Calculated properties

Calculations on CaFe<sub>2</sub>Si<sub>2</sub> (space group I4/mmm) with r2SCAN yield an energy above hull (E<sub>hull</sub>) of 33 meV/atom, an E<sub>coh</sub> per atom of 4.50 eV per atom, a density of states at the Fermi energy of 0.37 per eV per atom, a band-structure Sommerfeld coefficient γ<sub>band</sub> of 4.30 mJ/(mol K²) and a calculated density of 4.37 g/cm³. Calculations on Zr<sub>3</sub>BiO (space group Cmcm) with r2SCAN, harmonic, at constant volume yield a harmonic heat capacity C<sub>V</sub> at 298 K (r2SCAN) of 116.5 J/(mol K). With r2SCAN, we obtain for InAlBP3 (space group Pmn21) a wavenumber of the lowest-lying optical phonon at the Brillouin zone centre (negative if imaginary) of 65.21 1/cm, an average linear thermal expansion coefficient at 300 K of 4.568 10⁻⁶/K, a mean Gruneisen parameter ⟨γ⟩ (300 K) of 0.707, a heat capacity C<sub>p</sub> at 300 K of 120.48 J/(mol K) and an entropy at 298.15 K of 129.00 J/(mol K). With r2SCAN, we obtain for HfCrGe (space group P-62m) an energy above hull (E<sub>hull</sub>) of 40 meV/atom, an E<sub>coh</sub> per atom of 5.06 eV per atom, a density of states at the Fermi energy of 0.45 per eV per atom, a band-structure Sommerfeld coefficient γ<sub>band</sub> of 3.18 mJ/(mol K²), a calculated density of 10.24 g/cm³ and a ΔE<sub>f</sub> with SOC of -0.482 eV per atom.